Calculated properties

At the r²SCAN level, BiTaO4 (space group Pnna) shows a heat capacity per unit mass at 300 K of 0.260 kJ/(kg K).
According to r²SCAN, rhombohedral LaAlO3 has a heat capacity per unit mass at 300 K of 0.446 kJ/(kg K).